Calculated properties

[PBEsol] β1-AlCu3 (space group Fm-3m, No. 225): lowest optical phonon at the zone centre (negative if imaginary) = 161.6 cm⁻¹
[PBEsol] InScN2 (space group R3m, No. 160): lowest optical phonon at the zone centre (negative if imaginary) = 106.1 cm⁻¹
[PBEsol] Nowotny–Juza MgLiAs, pressure: 20 GPa: lowest optical phonon at the zone centre (negative if imaginary) = 354.9 cm⁻¹, mean lattice thermal conductivity at 300 K = 58.10 W/(m K), mean lattice thermal conductivity at 300 K with a single isotope of each element = 59.45 W/(m K)
[PET-MAD-S 1.6 (machine-learned potential)] RuZrNbC (space group P-6m2, No. 187): lowest optical phonon at the zone centre (negative if imaginary) = 41.23 cm⁻¹